Calculated properties

Mg2VO4 [I41/amd] by r2SCAN+U => conventional cell volume (Z = 4) 288.7 Å³
KHCl₂ [C2/m, monoclinic] by PET-OMAD-S (machine-learned potential) => unit cell volume (Z = 2) 241.8 Å³
CsCl-type ZrPd by r²SCAN => volume of the unit cell (Z = 1) 37.20 Å³, volume per atom 18.60 Å³
titanium dioxide [P4₂/nmc, tetragonal] by LDA => unit cell volume (Z = 2) 56.03 Å³, volume per atom 9.338 Å³
Cs₂MoIO₄F₅ [Cmc2₁, orthorhombic] by r²SCAN => unit-cell volume (52 atoms) 1000 Å³
NaSr2SbO [Pmma] by r²SCAN => cell volume V (10 atoms) 249.8 Å³
LiBiBr₆ [P312, trigonal] by HSEsol => unit cell volume 262.3 Å³, number of atoms in the cell 8
LaCuSi [P6₃/mmc, hexagonal] by PET-OMat-S (machine-learned potential) => unit cell volume (6 atoms) 128.6 Å³
Li3Ca2Sc3 [Amm2] by r²SCAN => volume of the conventional unit cell (Z = 2) 422.9 Å³
PtTcP₈F₂₄ [P-43m, cubic] by r2SCAN+rVV10 => cell volume V (34 atoms) 520.9 Å³, volume per atom 15.32 Å³
SrAg₂GaSn [C2, monoclinic] by r²SCAN => unit cell volume (10 atoms) 235.4 Å³
SnPb₅S₆ [P2/m, monoclinic] by GGA-PBEsol => unit cell volume (12 atoms) 304.3 Å³
Mg4RhAu [P2/m] by PET-MAD-S 1.6 (machine-learned potential) => volume of the unit cell 105.0 Å³, number of atoms in the cell 6, volume per atom 17.51 Å³
tin(IV) iodate [P-1, triclinic] by r2SCAN+rVV10 => volume of the unit cell 260.9 Å³, number of formula units Z 1, volume per atom 15.35 Å³
La₆Cu₂SiGeSe₁₄ [P3, trigonal] by r2SCAN+D3(BJ) => cell volume V 607.5 Å³, number of formula units Z 1, volume per atom 25.31 Å³
Hf₃Cu₄As₂ [P-62m, hexagonal] by PET-OMAD-S (machine-learned potential) => unit cell volume (Z = 1) 135.9 Å³
Ba₃P₂O₂Se₆ [P-3m1, trigonal] by r²SCAN => unit-cell volume (13 atoms) 365.3 Å³
La3Co2C3 [I4/mmm] by r²SCAN => cell volume V (Z = 2) 298.4 Å³
NaGaSSe [P3m1] by rev-vdW-DF2 => unit cell volume (4 atoms) 97.01 Å³, volume per atom 24.25 Å³
lithium aluminate [P4/mmm, tetragonal] by GGA-PBEsol => volume of the conventional unit cell 30.07 Å³, number of formula units Z 1, volume per atom 7.516 Å³
BaAuP [I-4m2, tetragonal] by GGA-PBEsol => unit cell volume 297.2 Å³, number of formula units Z 4
Ca₂SeTe [P-6m2, hexagonal] by PET-OMAD-S (machine-learned potential) => conventional cell volume 139.7 Å³, number of formula units Z 1, volume per atom 34.92 Å³
β-manganese sulfide by r²SCAN => conventional cell volume 170.2 Å³, number of formula units Z 4
HfTi3O8 [C222] by GFN1-xTB (tight binding) => unit cell volume 257.7 Å³, number of atoms in the cell 24
BaSrPd₂As₂ [P-3m1, trigonal] by MACE-MPA-0 (machine-learned potential) => volume of the conventional unit cell (6 atoms) 151.1 Å³, volume per atom 25.18 Å³
NaSrFeF₆ [P2₁2₁2₁, orthorhombic] by r2SCAN+U => conventional cell volume (36 atoms) 518.0 Å³, volume per atom 14.39 Å³
Ag₅Cu₄ [I4/mmm, tetragonal] by GGA-PBEsol (remark: doubtful: two programs disagree under PBEsol) => unit-cell volume (Z = 2) 258.7 Å³
Sr7Pt3 [P63mc] by r²SCAN => unit cell volume 699.2 Å³, number of atoms in the cell 20
Be₂CuGaSe₄ [I-42m, tetragonal] by r²SCAN => cell volume V 310.7 Å³, number of formula units Z 2, volume per atom 19.42 Å³
HfTiNbN₃ [I4mm, tetragonal] by PET-OMat-S (machine-learned potential) => cell volume (Z = 2) 131.1 Å³, volume per atom 10.92 Å³
rocksalt silver chloride [Fm-3m, cubic] by PET-MAD-S 1.6 (machine-learned potential) => cell volume 171.6 Å³, number of formula units Z 4
Ti₂Co₃Ga [P-3m1, trigonal] by GGA-PBEsol => cell volume V 146.8 Å³, number of formula units Z 2